DFT results

Q: What does DFT-r2SCAN give for tetragonal OsAu2Be3 in P4/mmm?
A: The total magnetic moment is 0.00 μB/formula unit.